Computed values

[HSE06] ScAuS2 (P3m1): volume of the unit cell = 82.89 Å³, number of atoms in the cell = 4
[PET-OMat-S (machine-learned potential)] ZrIn2Si (I4/mmm): volume of the unit cell (Z = 2) = 166.0 Å³, volume per atom = 20.74 Å³
[N12-SX] Ag₇Cu (Fm-3m): volume of the unit cell (32 atoms) = 539.6 Å³
[PBEsol] Pt2Si (P63/mmc): volume of the unit cell = 87.74 Å³, number of formula units Z = 2, volume per atom = 14.62 Å³